DFT results

cassiterite (tin dioxide), positive charge carriers (holes) by r2SCAN+SOC → highest power factor over relaxation time (300 K) 4.8 ×10¹⁰ W/(m K² s), highest power factor over relaxation time (600 K) 13 ×10¹⁰ W/(m K² s), highest power factor over relaxation time (900 K) 26 ×10¹⁰ W/(m K² s)
Al2O11Se4 [Pc, No. 7] by r2SCAN shifted to the HSE06 gap → refractive index at 589 nm (at 26° from a) 1.82, refractive index at 589 nm (along b) 1.89, refractive index at 589 nm (at 17° from c) 1.94
Ge3N4 (germanium nitride) [P31c, No. 159], Mn_Ge center (site 2 of 2), 1-in-12 replacement by PBEsol → net spin moment of the cell 3 μB, largest spin moment on one atom 2.254 μB
EuFe2As2 (europium iron arsenide) [I4/mmm, No. 139] by r2SCAN → mean phonon frequency 155 cm-1, Debye temperature of the mean phonon frequency 298 K, widest phonon gap 0 cm-1, zero point energy 28.8 meV/atom, isochoric specific heat at 298 K 0.285 J/(g K)